PET-MAD-S 1.6 (machine-learned potential) gives SrTlGaP2 [C2/m] a cell volume V (20 atoms) of 502.7 Å³.